Simulation summary

Crystal	Symmetry	Method	Remark	Result
KBa4B3N6	R-3m	DFT-r2SCAN	-	volume of the conventional unit cell (hexagonal axes, Z = 3) 805.6 Å³; volume per atom 19.18 Å³
La5Rh3	Pnma	DFT-r2SCAN	-	unit cell volume 892.5 Å³; number of atoms in the cell 32
RbBe4As2P	C2/m	DFT-PBEsol	-	cell volume (16 atoms) 271.1 Å³
CsMg2Cd2As3	P-4m2	DFT-r2SCAN	-	volume of the conventional unit cell 219.8 Å³; number of atoms in the cell 8
Y2Cu2Te	P-6m2	DFT-r2SCAN	-	cell volume V 115.9 Å³; number of formula units Z 1; volume per atom 23.18 Å³
Zr2Ti2CuAg	P4mm	PET-OMat-S (machine-learned potential)	-	unit cell volume 110.6 Å³; number of formula units Z 1
BaPtP6	C2/m	DFT-r2SCAN	doubtful	unit cell volume (Z = 2) 364.4 Å³
Li7TaO6	R3	DFT (LDA)	-	conventional cell volume (hexagonal axes) 369.9 Å³; number of formula units Z 3
YNi	Cmcm	MS-B86bl	-	unit-cell volume 162.1 Å³; number of formula units Z 4; volume per atom 20.26 Å³
ScGa2Cu3O6	C2/m	PET-MAD-S 1.6 (machine-learned potential)	-	cell volume V 276.1 Å³; number of atoms in the cell 24
NbPt2	Immm	DFT-r2SCAN	-	volume of the conventional unit cell 95.02 Å³; number of formula units Z 2; volume per atom 15.84 Å³
CuMn3Br8	C2/m	r²SCAN+rVV10	-	unit cell volume 619.0 Å³; number of atoms in the cell 24
divanadium hydride	I4_1/amd	PET-MAD-S 1.6 (machine-learned potential)	-	unit-cell volume 229.0 Å³; number of atoms in the cell 24; volume per atom 9.540 Å³
Sr2CoH6I	R-3m	r²SCAN+rVV10	-	cell volume (hexagonal axes) 452.4 Å³; number of atoms in the cell 30
Ba2AgC	C2/m	DFT-r2SCAN	-	unit-cell volume 619.8 Å³; number of formula units Z 4
Al3NP2	P3m1	SCAN+rVV10	-	cell volume V 100.4 Å³; number of atoms in the cell 6
NiS2	P63mc	r²SCAN+D3(BJ)	-	unit cell volume (Z = 2) 96.67 Å³; volume per atom 16.11 Å³
RuGeSi	P-62m	DFT-PBEsol	-	cell volume 129.7 Å³; number of formula units Z 3
Y2InS	R-3m	SOGGA	-	conventional cell volume (hexagonal axes, 12 atoms) 287.1 Å³; volume per atom 23.92 Å³
Ga3Al2Sb5	R3m	vdW-DF2	-	volume of the unit cell (hexagonal axes) 1001 Å³; number of formula units Z 3; volume per atom 33.38 Å³
Au(TeO3)Br	P-1	r²SCAN+rVV10	-	unit-cell volume 454.8 Å³; number of formula units Z 4
CaYMg2Au4	R-3m	DFT-r2SCAN	-	volume of the conventional unit cell (hexagonal axes) 494.6 Å³; number of formula units Z 3
TaNbMo2	P2/m	DFT (LDA)	-	volume of the unit cell 63.75 Å³; number of formula units Z 1; volume per atom 15.94 Å³
Al6NP2As3	P3m1	MACE-MPA-0 (machine-learned potential)	-	unit cell volume (Z = 1) 243.9 Å³